orthorhombic Sc2Al2AsS3 in Imm2 by SCAN+rVV10 -> average volume per atom 18.2 Å³/atom
orthorhombic LaRh2Si in Cmcm by r2SCAN -> per-atom electron population of the occupied Si(3p) states 2.7, occupied Si 3p band center relative to the Fermi level -3.70 eV
cubic ordered Mg0.25Zn0.75S in P-43m by r²SCAN+SOC -> SO split-off energy 0.060 eV, spin splitting of the valence band 0.00 meV, conduction-electron spin splitting 0.00 meV
tetragonal Ba4LaSe5 in I4/mmm by r²SCAN+rVV10 (remark: metallic, and in good metals electrons carry most of the heat) -> bulk-to-shear modulus ratio 1.79, longitudinal sound velocity 3.90 km/s, vt 2.21 km/s, Debye sound velocity vD 2.45 km/s, θD 225 K, lower limit of lattice thermal conductivity 0.44 W/(m·K)
orthorhombic YPt2Ge in Pnma by PBEsol -> density of states within about 0.4 eV of the Fermi energy 0.365 states/eV per atom
tetragonal La2CuAl7 in P-4m2 by r2SCAN -> electric field gradient Vzz at La 3.91 ×10²¹ V/m², lanthanum electric field gradient (EFG) asymmetry parameter 0.64, size of the La NMR quadrupolar coupling CQ 19.5 MHz, highest zero-field quadrupole resonance frequency of the La nuclei 3.99 MHz, electric field gradient Vzz at Cu -2.80 ×10²¹ V/m², copper electric field gradient (EFG) asymmetry parameter 0.00
YHg3 in P63/mmc by r2SCAN -> elastic constant C11 84.3 GPa, elastic constant C12 69.5 GPa, elastic constant C13 52.1 GPa, elastic constant C33 116 GPa, elastic constant C44 20.1 GPa
tetragonal ordered Mg0.5Hg0.5Te in P-4m2 by r²SCAN+rVV10 (remark: without LO-TO splitting) -> maximum zone-center phonon frequency (no LO-TO splitting) 255 cm-1
P-Cu2WS4 by r²SCAN+rVV10 -> cohesive energy with SOC 4.58 eV per atom
monoclinic Rb2MgPaSe4 in P2/m by r²SCAN+rVV10 -> electron effective mass 39.00 m_0
L12 CrNi3, +2% [001] uniaxial strain by r2SCAN -> calculated density 8.578 g/cm^3, average distance from each atom to its closest neighbor 2.477 Å, smallest first-neighbour distance of chromium 2.477 Å, maximum first-shell Cr–neighbour separation r_max 2.511 Å, average lateral strain -0.712 %
tetragonal Zr2PdCu3In2 in P-4m2 by r2SCAN -> electron-phonon coupling strength 0.23, percentage of the electron-phonon coupling constant λ from the three lowest branches 30 %, superconducting transition temperature 0.00 K, anisotropic superconducting transition temperature 0.00 K, electronic heat capacity coefficient renormalised by electron-phonon coupling 5.3 mJ/(K² mol of formula units), N(EF) for both spins 0.23 per eV per atom
orthorhombic HfRhZn2 in Pmmn by r2SCAN -> unscreened plasma energy of the conduction electrons 4.24 eV, lowest principal unscreened plasma frequency 3.67 eV, lowest plasmon energy 15.71 eV, solar absorptance at zero transmittance 46 %, visible light transmittance of a 10 nm film 20 %, width of the hyperbolic frequency range 0.00 eV
orthorhombic Sr2Al6O11 in Pnnm by r2SCAN (remark: without LO-TO splitting) -> maximum zone-center phonon frequency (no LO-TO splitting) 966 cm-1
cubic Ba2MgTaO6 in Fm-3m by r2SCAN -> elastic constant C11 206 GPa, elastic constant C12 88.0 GPa, elastic constant C44 73.9 GPa
hexagonal Na3LaMn3O3(AsO4)3 in P6_3/m by r²SCAN+SOC -> m_orb(Mn) for M ∥ a -0.012 μB
tetragonal La2PtAuAl6 in P4mm by PBEsol+SOC -> (1/ρ)(dρ/dT) at 300 K 0.37 % per K, resistivity ρ at T = 77 K 4.7 μΩ cm, resistivity of a 8 nm nanowire along the most favorable of the three axes at 300 K 48 μΩ cm, current-weighted MFP at 300 K 7.6 nm, Drude scattering time τ at 300 K 12 fs, electronic thermal conductivity κe at 300 K estimated using the Wiedemann-Franz law 25 W/(m·K)
orthorhombic NaTl2CaCl5 in Cmc2_1 by r²SCAN+rVV10 -> distance to the convex hull 38 meV/atom, atomization energy per atom 3.55 eV per atom, calculated density 4.31 g/cm^3, formation energy with SOC -1.886 eV per atom
tetragonal Cs2SiCl5I in I4mm by r2SCAN -> lowest zone-center optical phonon frequency (negative if imaginary) 40.06 cm-1, one-third of the trace of the high-frequency dielectric tensor 2.846, mean long-wavelength refractive index 1.687, extraordinary minus ordinary refractive index 0.040
tetragonal NiPt6In in P4/mmm by PET-OMat-S (machine-learned potential) -> elastic constant C44 69.08 GPa, ν (Hill average) 0.379, polycrystalline longitudinal sound velocity 3.912 km/s, S-wave velocity of the polycrystalline material 1.729 km/s, Debye temperature derived from elastic moduli 232.7 K
monoclinic BaWF6 in C2/m by HSE06 -> computed lowest direct bandgap 2.18 eV
monoclinic ordered AuIn0.5Ga0.5O3 in C2/c by r²SCAN shifted to the HSE06 gap -> refractive index at 3° from [001] at a wavelength of 589 nm 2.07, index of refraction along b at a wavelength of 589 nm 2.64, principal refractive index at 589 nm (axis close to the bc-plane normal) 2.65
Cu4Si in I4/m, +1.5% uniaxial strain along [001] by HSE06 -> computed electronic band gap 0.00 eV
tetragonal PdTl2Br2Cl4 in I4/mmm by HSE06 -> computed electronic band gap 1.45 eV